{"compound": "intermetallic TiFeIrIn", "space_group": "F-43m", "method": "SOGGA", "unit cell volume [Å³]": 230.2, "number of formula units Z": 4}
{"compound": "Cs3AuSn4", "space_group": "Pmmn", "method": "r2SCAN", "unit cell volume (Z = 2) [Å³]": 702.1, "volume per atom [Å³]": 43.88}
{"compound": "hafnium titanium vanadium oxide (HfTi2VO8)", "space_group": "Pmmm", "method": "CHGNet 0.3.0 (machine-learned potential)", "unit cell volume [Å³]": 133.1, "number of formula units Z": 1}
{"compound": "Ga2PSb", "space_group": "Pmc21", "method": "PBEsol", "unit cell volume [Å³]": 191.8, "number of atoms in the cell": 8}